Task: estimate the HSE06 with spin–orbit coupling result for electrons in Sc2TiO5 in Cmcm.
Answer: Seebeck coefficient (1e+18 cm⁻³ doping, 600 K) -835 uV/K, Seebeck coefficient (1e+19 cm⁻³ doping, 600 K) -637 uV/K, Seebeck coefficient (1e+20 cm⁻³ doping, 600 K) -438 uV/K and Seebeck coefficient (1e+21 cm⁻³ doping, 600 K) -240 uV/K

Task: estimate the HSE06 result for AgCu3Rh4S8O32 in C2/m.
Answer: ΔEf -1.13 eV atom⁻¹

Task: estimate the HSE06 result for Ti3Sm2Na2O10 in I4/mmm.
Answer: ion-clamped dielectric constant 4.26, refractive index (RI) 2.06, Δn 0.113, reflectivity below the band gap 0.121 and electronic dipole polarizability 25.5 Å³ per formula unit

Task: estimate the r2SCAN result for RhY3Ge2 in Pnma.
Answer: Rh–Ge nearest-neighbor distance 2.57 Å and Y–Rh nearest-neighbor distance 2.81 Å

Q: What does r2SCAN+rVV10 give for TiAlN2 in R-3m?
A: The K0 is 285 GPa.

Task: estimate the r2SCAN result for Fe3GaAl2 in Pmmm.
Answer: ωp 2.91 eV, rms Fermi velocity ⟨v_F²⟩^(1/2) 4.34 ×10⁵ m/s, product of resistivity and mean free path 26.3 ×10⁻¹⁶ Ω m², ωp,min 2.80 eV, Drude plasma energy (maximum over directions) 2.97 eV and product of resistivity and electron mean free path along the most favourable axis 23.9 ×10⁻¹⁶ Ω m²

Task: estimate the derived from DFT (r2SCAN) result for AcS2 in Pnma.
Answer: r²SCAN bandgap before the G₀W₀ correction 1.30 eV

Q: What does r2SCAN+rVV10 give for Zn2InGaCl6 in C2/c?
A: The energy above the convex hull is 70 meV atom⁻¹, the cohesion energy is 2.87 eV atom⁻¹ and the density ρ is 3.54 g/cm³.

Task: estimate the HSE06 result for NaCl-type radium oxide.
Answer: K0 68 GPa

Q: What does HSE06 give for InCu2BSe4 in I-4?
A: The calculated minimum direct band gap is 1.76 eV and the calculated Eg (with SOC) is 1.67 eV.

Q: What does r2SCAN+rVV10 give for La4GePTe2 in P2/m?
A: The K0 is 64 GPa.

Q: What does HSE06 give for CsHF in I4/mmm?
A: The calculated energy band gap is 7.36 eV.

Task: estimate the HSE06 with spin–orbit coupling result for holes in the valence band of zircon-type scandium(III) phosphate.
Answer: Seebeck coefficient (1e+18 cm⁻³ doping, 900 K) 828 uV/K, Seebeck coefficient (1e+19 cm⁻³ doping, 900 K) 630 uV/K, Seebeck coefficient (1e+20 cm⁻³ doping, 900 K) 433 uV/K and Seebeck coefficient (1e+21 cm⁻³ doping, 900 K) 248 uV/K

Task: estimate the r2SCAN result for MoMn4Ru3 in P-6m2 (remark: the magnetic order is undecided).
Answer: largest site-resolved magnetic moment 3.59 Bohr magnetons, μ0M 0.01 T, magnitude of the spin polarisation P at the Fermi energy 18 % and ferromagnetic stabilization energy relative to the lowest competing magnetic order -221 meV per magnetic atom

Task: estimate the HSEsol result for BaMg2Ge2 in I4/mmm.
Answer: density of states within about 0.2 eV of the Fermi energy 0.192 states/eV per atom

Task: estimate the r2SCAN+D3(BJ) result for α-Zn2V2O7 in C2/c (+2.25% shear strain between [010] and [100]).
Answer: mean high-frequency relative permittivity 4.149 and isotropically averaged refractive index n(λ → ∞) 2.037

Task: estimate the r2SCAN result for Ta6ScC3S6 in C2/m.
Answer: mean atomic volume 16.0 Å³/atom

Task: estimate the r2SCAN with spin–orbit coupling result for holes in the valence band of ZnCaBaSb2 in Cmc21 (remark: The undoped crystal's own electrons and holes change the coefficient by 10 μV/K or more up to 10¹⁸ per cm³ at 300 K, up to 10¹⁹ at 600 K and up to 10¹⁹ at 900 K, and the second set's often at heavier doping and lower temperature too. Those values, of which some even have their sign reversed, hang on the gap, and on giving electrons and holes the same relaxation time. r2SCAN usually makes a gap too narrow. HSE06 gives these bands a gap of 0.36 eV).
Answer: Seebeck coefficient (1e+18 cm⁻³ doping, 300 K) 356 uV/K, Seebeck coefficient (1e+19 cm⁻³ doping, 300 K) 186 uV/K, Seebeck coefficient (1e+20 cm⁻³ doping, 300 K) 76 uV/K and Seebeck coefficient (1e+21 cm⁻³ doping, 300 K) 20 uV/K

Q: What does rSCAN give for AuNb in P4/mmm?
A: The density of states within about 0.2 eV of the Fermi energy is 0.756 states/eV per atom and the Fermi-surface average of vF is 5.696 10⁵ m/s.

Q: What does r2SCAN with HSE06 band edges give for an oxygen vacancy in Bi2S6O21 in P-1 (Wyckoff position 2i (0.23, 0.7, 0.03), at the chemical potential limit that most favours the defect) (remark: further charges may be stable)?
A: The ΔHf (EF = E_VBM + Eg/2) is 0.22 eV.

Q: What does HSE06 give for aluminum-site lanthanum complexed with copper in an interstitial position in corundum (aluminium oxide) (remark: the host may rearrange around La_Al–Cu_i(-1); the host may rearrange around Cu_i(-1))?
A: The association energy (isolated defects minus complex) for (La_Al-Cu_i) (q = -1) formed from La_Al (q = 0) + Cu_i (q = -1) is 0.75 eV.

Task: estimate the r2SCAN result for Co2KAs2 in I4/mmm.
Answer: absorption cross section per unit volume of a small sphere in water from 400 to 700 nm 18 μm²/μm³ and absorption cross section per unit volume of a small sphere in water from 700 to 1350 nm 6.2 μm²/μm³

Task: estimate the r2SCAN+U result for Co3SbP4O16 in Pm.
Answer: maximum spin moment within an atomic sphere 2.97 Bohr magnetons

Q: What does r2SCAN with spin–orbit coupling give for lanthanum polyphosphate in C2221?
A: The r2SCAN+SOC band gap is 5.52 eV.